PBEsol predicts that Tm2Ni4InGa (space group Pmm2) (remark: 4f moments left out) has a total magnetic moment of 0.00 μB per formula unit.
r²SCAN+rVV10 predicts that Ge5TeSe4 (space group C2/m, no. 12) has a magnetic moment per formula unit of 0.00 μB.
r2SCAN gives LuAgBi2 (space group P4/nmm, no. 129) a net magnetic moment of 0.00 μB/formula unit.
r²SCAN+rVV10 gives La4PdO7 (space group C2/m) a total spin moment per formula unit of 0.00 μB.
r2SCAN predicts that ZrRuO4 (space group P2/m) has a magnetic moment per formula unit of 0.2 μB.
r2SCAN predicts that SnGeO4 (space group P2/c, no. 13) has a total magnetic moment per formula unit of 0.00 μB.
LDA predicts that Mn3CoIr2Ge6 (space group Cmmm, no. 65) (remark: another spin order may be lower) has a magnetic moment of 4.93 μB/formula unit.
r2SCAN predicts that Tl2RaGeTe4 (space group I-42m, no. 121) has a total magnetic moment of 0.00 μB/formula unit.
PBEsol predicts that CrAu5 (space group P4/mmm) (remark: not the ground state) has a net magnetic moment of 3.55 μB/formula unit.
PBE gives YbMgSc4O8 (space group F-43m, no. 216) a net moment per formula unit of 0.00 μB.
r2SCAN predicts that CsCuF3 (space group I4/mcm) has a total magnetic moment of 1.0 μB/formula unit.
r2SCAN predicts that copper(I) borate (space group R-3c, no. 167) has a net moment of 0.00 μB/formula unit.
r²SCAN+U gives KV4O5 (space group P1) a net moment of 0.00 μB/formula unit.
r2SCAN gives Fe2Rh3Pd3 (space group Pmmm, no. 47) a total spin moment per formula unit of 9.62 μB.
r²SCAN+rVV10 gives BiPtSbO6 (space group P-31c) a net magnetic moment of 0.00 μB/formula unit.
r2SCAN predicts that ZrCoPt2 (space group P4/mmm, no. 123) has a net moment of 0.00 μB/formula unit.
HSE06 predicts that Zn2SeS (space group P-4m2, no. 115) has a net moment of 0.00 μB/formula unit.
r²SCAN+rVV10 gives CdGa4As4S (space group I-4, no. 82) a magnetic moment per formula unit of 0.00 μB.
HSE06 gives VBiTe (space group Pmn21, no. 31) (remark: not the ground state) a magnetic moment of 2.86 μB per formula unit.
r2SCAN gives BaPa2O6 (space group P-31m, no. 162) a net magnetic moment per f.u. of 0.00 μ_B.
r2SCAN gives In4V2O7 (space group P-3m1) a net magnetic moment per f.u. of 0.00 μ_B.
r²SCAN+rVV10 predicts that LiCaN (space group Pnma) has a total magnetic moment of 0.00 μB/formula unit.
PBEsol predicts that VInO3 (space group P63/mmc, no. 194) (remark: another spin order may be lower) has a magnetic moment of 1.99 μB per formula unit.
HSE06+D3 gives RaCdSiTe4 (space group I222) a net magnetic moment of 0.00 μB per formula unit.
r2SCAN gives Sr2Ni3Sn3O12 (space group C2, no. 5) a net magnetic moment of 0.00 μB/formula unit.
r2SCAN predicts that padmaite (BiPdSe) has a total magnetic moment of 0.00 μB/formula unit.
r²SCAN-L predicts that MnRhPtSn (space group F-43m, no. 216) (remark: another spin order may be lower) has a net magnetic moment of 4.45 μB per formula unit.
PBEsol+SOC predicts that NdP5 (space group P21/m, no. 11) (remark: other calculations of this phase find no net moment) has a total magnetic moment of 3.10 μB per formula unit.
r²SCAN+rVV10 predicts that ScHO (space group P63mc, no. 186) has a total magnetic moment of 0.00 μB/formula unit.
r2SCAN gives CdUO4 (space group Cmmm) a net magnetic moment of 0.00 μB/formula unit.
HSE06+D3 predicts that Ga4GeSb2Te (space group I-42m, no. 121) has a magnetic moment of 0.00 μB/formula unit.
r2SCAN predicts that CaYPS (space group Pmmn) has a total magnetic moment per formula unit of 0.00 μB.